Simulation summary

SrMoO4 (I41/amd) by DFT (r2SCAN) → cell volume V 402.2 Å³, number of atoms in the cell 24, volume per atom 16.76 Å³
InGa3Sb4 (P-4m2) by LAK → cell volume V 258.8 Å³, number of atoms in the cell 8, volume per atom 32.35 Å³
Hf3Sb (Pm-3m) by PET-OMat-S (machine-learned potential) → cell volume V (4 atoms) 86.71 Å³, volume per atom 21.68 Å³
Ga3Ge (Pm-3m) by DFT (r2SCAN) → unit cell volume 72.64 Å³, number of atoms in the cell 4